DFT results

MACE-MPA-0+D3(BJ) (machine-learned potential) gives hexagonal Li₈GeO₆ (space group #185) a unit cell volume (Z = 2) of 280.0 Å³ and a volume per atom of 9.332 Å³.
PBEsol gives orthorhombic Pb₃ZnS₄ (space group #31) a volume of the conventional unit cell of 388.8 Å³ and a number of formula units Z of 2.
r2SCAN predicts that CaGeSeO6 (space group P-31c) has a cell volume of 208.8 Å³ and a number of atoms in the cell of 18.
MACE-MPA-0 (machine-learned potential) gives tetragonal K₄Ca₄As₃P (space group #107) a volume of the conventional unit cell (24 atoms) of 779.7 Å³.